1. CuGa₂/GaSb(110) contact: DFT (r2SCAN) γ_int 0.70 J/m²
2. Zn₈Ti₇MoN₁₆ in P1, no. 1: r2SCANh magnetic moment per atom 0.0 Bohr magnetons per atom